Task: estimate the r2SCAN result for a (1 1 0) slab of Sc₅Se₂ (No. 15).
Answer: surface energy per unit area 1.02 J/m2

Q: What does r2SCAN give for a (1 0 2̄) slab of BaO₆PV (No. 14) (outermost layer O, subsurface O)?
A: The surface energy per unit area is 0.46 J/m2.

Task: estimate the r2SCAN result for a (011̄2) slab of C₃In₂Zr₅ (No. 166) (outermost layer In, subsurface Zr, Zr, C and ZrC).
Answer: surface energy per unit area 1.81 J/m2

Task: estimate the r2SCAN+rVV10 result for a (3 1 1̄) slab of AuCl₄Cs (No. 15) (remark: perhaps lowered by a distortion).
Answer: surface energy per unit area 0.21 J/m2

Q: What does r2SCAN give for a (1 1 1̄) slab of Ir₂O₁₂Y₅ (No. 12)?
A: The surface energy per unit area is 1.29 J/m2.

Q: What does r2SCAN+rVV10 give for a (1 0 0) slab of rock salt MgSe (No. 225)?
A: The surface energy per unit area is 0.53 J/m2.

Task: estimate the HSEsol result for a (1 1 0) slab of Ag₃Al₂Cu (No. 99) (8.6 Å film) (remark: doubtful: it includes the strain energy of another functional's geometry).
Answer: surface energy per unit area 1.13 J/m2

Q: What does r2SCAN give for a (1 1 1) slab of fluorite O₂Zr?
A: The surface energy per unit area is 1.06 J/m2.
As measured, O2Zr (monoclinic, P21/c) has a mean surface energy of 2.9 J/m² (surface enthalpy, hydrated surface, averaged over facets, calorimetry on nanoparticles).

Q: What does r2SCAN give for a (1 0 0) slab of Ag₂Eu₃ (No. 127) (outermost layer half a layer of Eu, subsurface Ag)?
A: The surface energy per unit area is 0.68 J/m2.

Q: What does PBEsol give for the (001) surface of ScGaO3 (C2/c) (7.9 Å film)?
A: The surface energy per unit area is 1.35 J/m2.

Q: What does r2SCAN give for the (101) surface of Cs4PH2I3 (Fmm2)?
A: The surface energy per unit area is 0.14 J/m2.

Q: What does r2SCAN give for a (1 1 4) slab of ordered Mg₀.₅Cd₀.₅SnP₂ (No. 82)?
A: The surface energy per unit area is 0.84 J/m2.